Simulation summary

[r2SCAN+rVV10] AuInTe2 (Pccm): m*_e (∥ layers) = 0.24 m0, electron density-of-states effective mass = 0.26 m0, effective density of states at the conduction band edge at room temperature = 3.3e+18 cm^-3, gap to the next-higher conduction band = 1.31 eV, effective mass (holes) = 0.49 m0, in-plane hole effective mass = 0.39 m0
[r2SCAN+rVV10] GdSeI (Pmmn): m*_e (∥ layers) = 3.9 m0, electron density-of-states effective mass = 9.1 m0, effective density of states at the conduction band edge at room temperature = 6.8e+20 cm^-3, E(next same-spin CB) − E(lowest CB) = 0.00 eV, effective mass (holes) = 0.99 m0, in-plane hole effective mass = 0.98 m0
[r2SCAN+rVV10] In3ZrF7 (P1, no. 1): m*_e (∥ layers) = 0.66 m0, electron density-of-states effective mass = 1.1 m0, effective density of states at the conduction band edge at room temperature = 2.8e+19 cm^-3, gap to the next-higher conduction band = 0.61 eV, effective mass (holes) = 1.2 m0, in-plane hole effective mass = 1.1 m0
[r2SCAN+rVV10] InCl3 (C2/m): m*_e (∥ layers) = 0.58 m0, electron density-of-states effective mass = 0.54 m0, effective density of states at the conduction band edge at room temperature = 1e+19 cm^-3, gap to the next-higher conduction band = 0.63 eV, effective mass (holes) = 3.2 m0, in-plane hole effective mass = 5.0 m0
[r2SCAN+rVV10] SnO (tin monoxide) (Cmce, no. 64): m*_e (∥ layers) = 0.27 m0, electron density-of-states effective mass = 0.91 m0, effective density of states at the conduction band edge at room temperature = 2.2e+19 cm^-3, gap to the next-higher conduction band = 0.78 eV, effective mass (holes) = 0.80 m0, in-plane hole effective mass = 2.7 m0
[r2SCAN+U+rVV10] NiPNO5 (Pmn21, no. 31): m*_e (∥ layers) = 8.5 m0, electron density-of-states effective mass = 26 m0, effective density of states at the conduction band edge at room temperature = 3.2e+21 cm^-3, E(next same-spin CB) − E(lowest CB) = 0.00 eV, effective mass (holes) = 17 m0, in-plane hole effective mass = 12 m0
[r2SCAN+rVV10] C6H6CuN8O4 (P21/c, no. 14): m*_e (∥ layers) = 49 m0, electron density-of-states effective mass = 15 m0, effective density of states at the conduction band edge at room temperature = 1.5e+21 cm^-3, E(next same-spin CB) − E(lowest CB) = 0.00 eV, energy separation to the opposite-spin conduction band minimum = 1.55 eV, m_dh* = 18 m0
[r2SCAN+rVV10] TlTaOBr2Cl2 (C2): m*_e (∥ layers) = 0.65 m0, electron density-of-states effective mass = 2.8 m0, effective density of states at the conduction band edge at room temperature = 1.2e+20 cm^-3, gap to the next-higher conduction band = 2.20 eV, effective mass (holes) = 0.65 m0, in-plane hole effective mass = 0.58 m0
[r2SCAN+rVV10] C12H10O2PbS2 (P21/c, no. 14): m*_e (∥ layers) = 0.48 m0, electron density-of-states effective mass = 1.1 m0, effective density of states at the conduction band edge at room temperature = 3e+19 cm^-3, gap to the next-higher conduction band = 0.38 eV, effective mass (holes) = 1.6 m0, in-plane hole effective mass = 1.1 m0
[r2SCAN+rVV10] YSeBr (Pmmn, no. 59): m*_e (∥ layers) = 0.96 m0, electron density-of-states effective mass = 2.0 m0, effective density of states at the conduction band edge at room temperature = 7e+19 cm^-3, gap to the next-higher conduction band = 0.00 eV, effective mass (holes) = 0.82 m0, in-plane hole effective mass = 0.55 m0
[r2SCAN+rVV10] LuBr3 (lutetium bromide) (C2/m, no. 12): m*_e (∥ layers) = 0.86 m0, electron density-of-states effective mass = 1.2 m0, effective density of states at the conduction band edge at room temperature = 3.3e+19 cm^-3, gap to the next-higher conduction band = 0.23 eV, effective mass (holes) = 1.6 m0, in-plane hole effective mass = 4.0 m0
[r2SCAN+rVV10] AgSbCl4 (C2/c): m*_e (∥ layers) = 0.97 m0, electron density-of-states effective mass = 2.7 m0, effective density of states at the conduction band edge at room temperature = 1.1e+20 cm^-3, gap to the next-higher conduction band = 0.20 eV, effective mass (holes) = 0.79 m0, in-plane hole effective mass = 0.66 m0